When Tl2SrPbSi2Te6 in P-31c (temperature: 600, bands: hse06, carriers: electrons, doping: 19) is calculated with AMSET without the carriers' screening of phonons (r²SCAN's bands fitted to HSE06's, with spin-orbit coupling), the Seebeck coefficient with 10¹⁹ electrons per cm³ at 600 K by AMSET is -290 μV/K, the peak power factor with electrons at 600 K by AMSET is 5.4 μW/(cm K²), the peak power factor with electrons at 600 K by AMSET along the best axis is 5.7 μW/(cm K²), the ratio of the best axis's peak power factor with electrons at 600 K by AMSET to the worst axis's at that doping is 1.1 and the peak figure of merit with electrons at 600 K for an assumed lattice is 0.28.